First-principles data

DFT-r2SCAN gives full-Heusler Ru2VGa a S_vib(50 K) of 4.8 J/(mol K), a S_vib(100 K) of 27.2 J/(mol K), a S_vib(200 K) of 75.6 J/(mol K), a S_vib(298 K) of 110.4 J/(mol K), a S_vib(600 K) of 177.2 J/(mol K) and a S_vib(1000 K) of 227.6 J/(mol K).
DFT-r2SCAN gives V3Te in Pm-3n a S_vib(50 K) of 5.2 J/(mol K), a S_vib(100 K) of 24.8 J/(mol K), a S_vib(200 K) of 70.4 J/(mol K), a S_vib(298 K) of 104.8 J/(mol K), a S_vib(600 K) of 170.8 J/(mol K) and a S_vib(1000 K) of 220.8 J/(mol K).
r2SCAN+rVV10 gives Sr2ZnBiAs in Cmc2_1 a S_vib(50 K) of 37.5 J/(mol K), a S_vib(100 K) of 94.0 J/(mol K), a S_vib(200 K) of 170.5 J/(mol K), a S_vib(298 K) of 218.0 J/(mol K), a S_vib(600 K) of 304.0 J/(mol K) and a S_vib(1000 K) of 367.5 J/(mol K).
DFT-r2SCAN predicts that Pb2O(SO4) in C2/m has a S_vib(50 K) of 40.0 J/(mol K), a S_vib(100 K) of 92.8 J/(mol K), a S_vib(200 K) of 167.2 J/(mol K), a S_vib(298 K) of 220.8 J/(mol K), a S_vib(600 K) of 336.0 J/(mol K) and a S_vib(1000 K) of 431.2 J/(mol K). As measured, it has a standard entropy of 225.06 J/(mol K) (298 K).
r2SCAN+rVV10 predicts that BTe in R-3m has a S_vib(50 K) of 4.8 J/(mol K), a S_vib(100 K) of 15.2 J/(mol K), a S_vib(200 K) of 32.6 J/(mol K), a S_vib(298 K) of 46.6 J/(mol K), a S_vib(600 K) of 76.2 J/(mol K) and a S_vib(1000 K) of 100.4 J/(mol K).
DFT-r2SCAN gives Tm2Cu(SO4)2(TeO3)2 in P-1 a S_vib(50 K) of 36 J/(mol K), a S_vib(100 K) of 120 J/(mol K), a S_vib(200 K) of 284 J/(mol K), a S_vib(298 K) of 418 J/(mol K), a S_vib(600 K) of 712 J/(mol K) and a S_vib(1000 K) of 960 J/(mol K).
DFT-r2SCAN gives Ba3Al2N4 in C2/c a S_vib(50 K) of 31.5 J/(mol K), a S_vib(100 K) of 79.2 J/(mol K), a S_vib(200 K) of 161.1 J/(mol K), a S_vib(298 K) of 226.8 J/(mol K), a S_vib(600 K) of 364.5 J/(mol K) and a S_vib(1000 K) of 475.2 J/(mol K).
r2SCAN+rVV10 gives CaRe3(OH)3S4·3H2O in P-3 a S_vib(50 K) of 32 J/(mol K), a S_vib(100 K) of 97 J/(mol K), a S_vib(200 K) of 246 J/(mol K), a S_vib(298 K) of 375 J/(mol K), a S_vib(600 K) of 656 J/(mol K) and a S_vib(1000 K) of 892 J/(mol K).
DFT-r2SCAN gives HgAsO3 in P-31m a S_vib(50 K) of 21.0 J/(mol K), a S_vib(100 K) of 43.0 J/(mol K), a S_vib(200 K) of 81.5 J/(mol K), a S_vib(298 K) of 114.0 J/(mol K), a S_vib(600 K) of 187.0 J/(mol K) and a S_vib(1000 K) of 247.0 J/(mol K).
DFT-r2SCAN gives body-centered cubic Mg a S_vib(50 K) of 3.1 J/(mol K), a S_vib(100 K) of 10.3 J/(mol K), a S_vib(200 K) of 23.3 J/(mol K), a S_vib(298 K) of 32.3 J/(mol K), a S_vib(600 K) of 49.2 J/(mol K) and a S_vib(1000 K) of 61.8 J/(mol K). As measured, Mg (P63/mmc) has a standard entropy of 32.69 J/(mol K) (298 K).
DFT-r2SCAN gives fcc Pd a S_vib(50 K) of 3.8 J/(mol K), a S_vib(100 K) of 13.1 J/(mol K), a S_vib(200 K) of 27.4 J/(mol K), a S_vib(298 K) of 36.8 J/(mol K), a S_vib(600 K) of 53.8 J/(mol K) and a S_vib(1000 K) of 66.5 J/(mol K). In experiments on it, the standard entropy is 37.61 J/(mol K) (298 K).
DFT-r2SCAN predicts that Ni4Pt in I4/m has a S_vib(50 K) of 9.5 J/(mol K), a S_vib(100 K) of 42.5 J/(mol K), a S_vib(200 K) of 106.0 J/(mol K), a S_vib(298 K) of 150.5 J/(mol K), a S_vib(600 K) of 234.5 J/(mol K) and a S_vib(1000 K) of 297.5 J/(mol K).
r2SCAN+rVV10 predicts that CH8BeF4LiNO in P2_1/c has a S_vib(50 K) of 22 J/(mol K), a S_vib(100 K) of 71 J/(mol K), a S_vib(200 K) of 160 J/(mol K), a S_vib(298 K) of 233 J/(mol K), a S_vib(600 K) of 405 J/(mol K) and a S_vib(1000 K) of 563 J/(mol K).
DFT-r2SCAN predicts that Rb2TcF6 in P-3m1 has a S_vib(50 K) of 39.6 J/(mol K), a S_vib(100 K) of 105.3 J/(mol K), a S_vib(200 K) of 207.9 J/(mol K), a S_vib(298 K) of 280.8 J/(mol K), a S_vib(600 K) of 425.7 J/(mol K) and a S_vib(1000 K) of 537.3 J/(mol K).
DFT-r2SCAN predicts that L12 TiZn3 in Pm-3m has a S_vib(50 K) of 10.8 J/(mol K), a S_vib(100 K) of 43.2 J/(mol K), a S_vib(200 K) of 97.2 J/(mol K), a S_vib(298 K) of 134.0 J/(mol K), a S_vib(600 K) of 201.6 J/(mol K) and a S_vib(1000 K) of 252.0 J/(mol K).
DFT-r2SCAN predicts that ScIrO4 in P2_1/c has a S_vib(50 K) of 4.8 J/(mol K), a S_vib(100 K) of 21.6 J/(mol K), a S_vib(200 K) of 64.2 J/(mol K), a S_vib(298 K) of 103.8 J/(mol K), a S_vib(600 K) of 192.0 J/(mol K) and a S_vib(1000 K) of 264.6 J/(mol K).
DFT-r2SCAN gives MgPdTeO6 in P-31c a S_vib(50 K) of 5.4 J/(mol K), a S_vib(100 K) of 27.0 J/(mol K), a S_vib(200 K) of 83.7 J/(mol K), a S_vib(298 K) of 139.5 J/(mol K), a S_vib(600 K) of 269.1 J/(mol K) and a S_vib(1000 K) of 377.1 J/(mol K).
DFT-r2SCAN gives triclinic CaSi2O5 a S_vib(50 K) of 2.4 J/(mol K), a S_vib(100 K) of 16.8 J/(mol K), a S_vib(200 K) of 60.0 J/(mol K), a S_vib(298 K) of 103.2 J/(mol K), a S_vib(600 K) of 209.6 J/(mol K) and a S_vib(1000 K) of 303.2 J/(mol K).
DFT-r2SCAN gives Pd2P2O7 in C2/c a S_vib(50 K) of 14 J/(mol K), a S_vib(100 K) of 50 J/(mol K), a S_vib(200 K) of 122 J/(mol K), a S_vib(298 K) of 186 J/(mol K), a S_vib(600 K) of 332 J/(mol K) and a S_vib(1000 K) of 460 J/(mol K).
DFT-r2SCAN predicts that half-Heusler ZrIrAs in F-43m has a S_vib(50 K) of 8.1 J/(mol K), a S_vib(100 K) of 30.6 J/(mol K), a S_vib(200 K) of 70.5 J/(mol K), a S_vib(298 K) of 97.8 J/(mol K), a S_vib(600 K) of 148.5 J/(mol K) and a S_vib(1000 K) of 186.3 J/(mol K).
r2SCAN+U gives Bi2CoSnO6 in P2_1/c a S_vib(50 K) of 28 J/(mol K), a S_vib(100 K) of 80 J/(mol K), a S_vib(200 K) of 177 J/(mol K), a S_vib(298 K) of 254 J/(mol K), a S_vib(600 K) of 412 J/(mol K) and a S_vib(1000 K) of 536 J/(mol K).
DFT-r2SCAN gives Na3Ba2B6O12F in P6_3/m a S_vib(50 K) of 41 J/(mol K), a S_vib(100 K) of 134 J/(mol K), a S_vib(200 K) of 310 J/(mol K), a S_vib(298 K) of 451 J/(mol K), a S_vib(600 K) of 763 J/(mol K) and a S_vib(1000 K) of 1034 J/(mol K).
r2SCAN+U predicts that LaNiF5 in C2/c has a S_vib(50 K) of 20.3 J/(mol K), a S_vib(100 K) of 61.6 J/(mol K), a S_vib(200 K) of 137.9 J/(mol K), a S_vib(298 K) of 195.3 J/(mol K), a S_vib(600 K) of 309.4 J/(mol K) and a S_vib(1000 K) of 396.2 J/(mol K).
DFT-r2SCAN gives Ag2InBSe4 in I-4 a S_vib(50 K) of 60.8 J/(mol K), a S_vib(100 K) of 133.6 J/(mol K), a S_vib(200 K) of 239.2 J/(mol K), a S_vib(298 K) of 309.6 J/(mol K), a S_vib(600 K) of 441.6 J/(mol K) and a S_vib(1000 K) of 542.4 J/(mol K).